DFT results

PET-OMAD-S (machine-learned potential) run on HfBe [Cmmm] (remark: doubtful: the cell and its end members may not have kept one structure) finished: enthalpy of mixing ΔH_mix with respect to pure P63/mmc beryllium and P63/mmc hafnium = -117.9 meV per atom